CoRuAl (I4mm) | DFT-PBEsol | elastic constant C12: 147.4 GPa | elastic constant C13: 183.7 GPa | elastic constant C33: 268.4 GPa | elastic constant C44: 161.8 GPa | largest spin moment on one atom: 1.357 μB | magnetocrystalline anisotropy (positive for an easy axis): 0.212 meV/atom